Computed values

crystal & symmetry & functional & result \\
\hline
R-3m NaLuS2(0001) on P42/mnm TiO2(110) & - & r²SCAN+rVV10 & separation work 0.531 J/m²; minimum atom–atom distance between film and substrate 2.21 Å; interface dipole potential step ΔV -2.10 eV \\
FeCo$_{14}$Ir & #38 & r2SCAN & resistivity–mean free path product along the worst axis 12.1 ×10⁻¹⁶ Ω m²; degree of transport spin polarisation 60 % \\